β-As2Te3 (#166) by HSE06 + SOC → Seebeck tensor component Saa at room temperature without doping -234 μV/K, Seebeck tensor component Saa at 600 K without doping -140 μV/K, Seebeck tensor component Saa at 900 K without doping -110 μV/K, Seebeck coefficient Sc of the undoped material at room temperature 120 μV/K, Seebeck coefficient Sc of the undoped material at 600 K 85 μV/K, Seebeck coefficient Sc of the undoped material at 900 K 34 μV/K
orthorhombic PrPd2Ga (#62) by r2SCAN meta-GGA → (ρλ)_max (worst transport axis) 26.9 ×10⁻¹⁶ Ω m²
orthorhombic SrMg2Ga6 (#71) by r2SCAN meta-GGA → unscreened Drude plasma energy 4.25 eV, lowest bare plasma energy over all polarisations 3.20 eV, lowest plasmon frequency 13.05 eV, solar absorptance at zero transmittance 41 %, VLT (10 nm film) 12 %, hyperbolic bandwidth 0.00 eV
monoclinic AgGeBr3·H2O (#9) by HSE06 hybrid DFT → magnetic moment 0.0 μB per atom